## NaH [F-43m]
r²SCAN results
largest coupling of a longitudinal thickness vibration: 9.6 %
largest longitudinal piezoelectric strain coefficient: 16.0 pC/N
largest longitudinal piezoelectric stress coefficient: 0.44 C/m²
largest transverse coefficient e31,f of a clamped film: 0.38 C/m²
largest longitudinal piezoelectric voltage coefficient: 263.4 mV m/N
largest harvesting figure e31,f²/ε: 2.9 GPa

## BaMgF4 [Cmc2_1]
r²SCAN results
largest coupling of a longitudinal thickness vibration: 5.5 %
largest longitudinal piezoelectric strain coefficient: 9.0 pC/N
largest longitudinal piezoelectric stress coefficient: 0.66 C/m²
largest transverse coefficient e31,f of a clamped film: 0.82 C/m²
largest longitudinal piezoelectric voltage coefficient: 113.1 mV m/N
largest harvesting figure e31,f²/ε: 5.7 GPa

## Ba2H2ICl [P4mm]
r2SCAN+rVV10 results
largest coupling of a longitudinal thickness vibration: 7.5 %
largest longitudinal piezoelectric strain coefficient: 20.0 pC/N
largest longitudinal piezoelectric stress coefficient: 0.43 C/m²
largest transverse coefficient e31,f of a clamped film: 0.23 C/m²
largest longitudinal piezoelectric voltage coefficient: 222.2 mV m/N
largest harvesting figure e31,f²/ε: 0.7 GPa

## PbHfO3 [R3c]
r²SCAN results
largest coupling of a longitudinal thickness vibration: 34.4 %
largest longitudinal piezoelectric strain coefficient: 46.3 pC/N
largest longitudinal piezoelectric stress coefficient: 6.53 C/m²
largest transverse coefficient e31,f of a clamped film: 2.74 C/m²
largest longitudinal piezoelectric voltage coefficient: 56.5 mV m/N
largest harvesting figure e31,f²/ε: 14.2 GPa

## Na5Li4Ta3S12 [I-42m]
r²SCAN results
largest coupling of a longitudinal thickness vibration: 4.2 %
largest longitudinal piezoelectric strain coefficient: 20.1 pC/N
largest longitudinal piezoelectric stress coefficient: 0.32 C/m²
largest transverse coefficient e31,f of a clamped film: 0.46 C/m²
largest longitudinal piezoelectric voltage coefficient: 288.3 mV m/N
largest harvesting figure e31,f²/ε: 3.4 GPa

## CsAsF4 [P2_1]
r²SCAN results
largest coupling of a longitudinal thickness vibration: 5.3 %
largest longitudinal piezoelectric stress coefficient: 0.24 C/m²
largest transverse coefficient e31,f of a clamped film: 0.21 C/m²
largest harvesting figure e31,f²/ε: 0.9 GPa
hydrostatic piezoelectric coefficient: 5.4 pC/N
least principal strain coefficient in a field along the polar axis: -11.8 pC/N

## Na3PO4 [Pmn2_1]
r²SCAN results
largest coupling of a longitudinal thickness vibration: 9.9 %
largest longitudinal piezoelectric strain coefficient: 12.8 pC/N
largest longitudinal piezoelectric stress coefficient: 0.63 C/m²
largest transverse coefficient e31,f of a clamped film: 0.62 C/m²
largest longitudinal piezoelectric voltage coefficient: 238.4 mV m/N
largest harvesting figure e31,f²/ε: 8.4 GPa

## CsZn2Cl5 [P31m]
r2SCAN+rVV10 results
largest coupling of a longitudinal thickness vibration: 8.0 %
largest longitudinal piezoelectric strain coefficient: 13.4 pC/N
largest longitudinal piezoelectric stress coefficient: 0.28 C/m²
largest transverse coefficient e31,f of a clamped film: 0.16 C/m²
largest longitudinal piezoelectric voltage coefficient: 309.0 mV m/N
largest harvesting figure e31,f²/ε: 0.5 GPa

## TmAl3(BO3)4 [R32]
r²SCAN results
largest coupling of a longitudinal thickness vibration: 2.1 %
largest longitudinal piezoelectric strain coefficient: 5.0 pC/N
largest longitudinal piezoelectric stress coefficient: 0.89 C/m²
largest transverse coefficient e31,f of a clamped film: 1.45 C/m²
largest longitudinal piezoelectric voltage coefficient: 52.0 mV m/N
largest harvesting figure e31,f²/ε: 24.0 GPa

## wurtzite BeS
r²SCAN results
largest coupling of a longitudinal thickness vibration: 0.6 %
largest longitudinal piezoelectric strain coefficient: 1.5 pC/N
largest longitudinal piezoelectric stress coefficient: 0.31 C/m²
largest transverse coefficient e31,f of a clamped film: 0.18 C/m²
largest longitudinal piezoelectric voltage coefficient: 23.8 mV m/N
largest harvesting figure e31,f²/ε: 0.5 GPa

## RaCO3 [R3m]
r²SCAN results
largest coupling of a longitudinal thickness vibration: 11.8 %
largest longitudinal piezoelectric strain coefficient: 25.0 pC/N
largest longitudinal piezoelectric stress coefficient: 0.51 C/m²
largest longitudinal piezoelectric voltage coefficient: 364.4 mV m/N
hydrostatic piezoelectric coefficient: 15.9 pC/N
largest piezoelectric shear coefficient: 23.7 pC/N

## MgZrO3 [R3c]
r²SCAN results
largest coupling of a longitudinal thickness vibration: 0.8 %
largest longitudinal piezoelectric strain coefficient: 4.1 pC/N
largest longitudinal piezoelectric stress coefficient: 0.55 C/m²
largest transverse coefficient e31,f of a clamped film: 1.01 C/m²
largest longitudinal piezoelectric voltage coefficient: 24.4 mV m/N
largest harvesting figure e31,f²/ε: 6.2 GPa

## Hf3GeO8 [I-42m]
r²SCAN results
largest coupling of a longitudinal thickness vibration: 8.9 %
largest longitudinal piezoelectric strain coefficient: 64.9 pC/N
largest longitudinal piezoelectric stress coefficient: 2.35 C/m²
largest transverse coefficient e31,f of a clamped film: 6.23 C/m²
largest longitudinal piezoelectric voltage coefficient: 149.0 mV m/N
largest harvesting figure e31,f²/ε: 105.2 GPa

## cubic Na3SbSe4 [I-43m]
r²SCAN results
largest coupling of a longitudinal thickness vibration: 22.5 %
largest longitudinal piezoelectric stress coefficient: 0.98 C/m²

## Ba5O4(O2) [Cm]
r²SCAN results
largest coupling of a longitudinal thickness vibration: 27.7 %
largest longitudinal piezoelectric strain coefficient: 55.3 pC/N
largest longitudinal piezoelectric stress coefficient: 3.01 C/m²
largest transverse coefficient e31,f of a clamped film: 1.87 C/m²
largest longitudinal piezoelectric voltage coefficient: 112.8 mV m/N
largest harvesting figure e31,f²/ε: 7.9 GPa

## VO2F [Cc]
r²SCAN results
largest coupling of a longitudinal thickness vibration: 59.4 %
largest longitudinal piezoelectric stress coefficient: 2.97 C/m²
hydrostatic piezoelectric coefficient: 16.1 pC/N